According to r2SCAN meta-GGA, RbNi14Cu7Zn5Te2 (P4mm) (remark: the magnetic order is undecided) has a magnetic moment of 4.50 μB/formula unit.